Calculated properties

r2SCAN+U run on triclinic BiNiO3 finished: volume of the conventional unit cell = 236.4 Å³, number of formula units Z = 4
PET-OMAD-S (machine-learned potential) run on GaSb3N4 (space group P-43m) finished: volume of the conventional unit cell = 132.1 Å³, number of atoms in the cell = 8, volume per atom = 16.52 Å³
r2SCAN+rVV10 run on C4H16CoN11O3 (space group C2/c) finished: volume of the conventional unit cell (140 atoms) = 1147 Å³, volume per atom = 8.190 Å³
vdW-DF-cx run on Cs2SO4 (space group Pnma) finished: volume of the conventional unit cell = 558.0 Å³, number of formula units Z = 4
r²SCAN run on HfPtAl (space group P-62c) finished: volume of the conventional unit cell = 312.7 Å³, number of formula units Z = 6, volume per atom = 17.37 Å³
r²SCAN run on LiCu2AgO4 (space group Pmm2) finished: volume of the conventional unit cell (8 atoms) = 89.83 Å³, volume per atom = 11.23 Å³
PET-OMAD-S (machine-learned potential) run on Mg2GaVP4 (space group I-4) finished: volume of the conventional unit cell = 350.3 Å³, number of formula units Z = 2
AM05 run on SrPdTl (space group P-62m) finished: volume of the conventional unit cell (9 atoms) = 223.7 Å³
r²SCAN run on Pd14CuIn (space group Amm2) finished: volume of the conventional unit cell (Z = 2) = 481.0 Å³
r2SCAN+rVV10 run on TiRuS3 (space group R3c) finished: volume of the conventional unit cell (hexagonal axes) = 498.3 Å³, number of atoms in the cell = 30
LDA run on Fe2Pd3Zn (space group P4/mmm) finished: volume of the conventional unit cell (6 atoms) = 77.80 Å³
r²SCAN run on PdCu6Ag (space group P4/mmm) finished: volume of the conventional unit cell (Z = 1) = 101.1 Å³, volume per atom = 12.64 Å³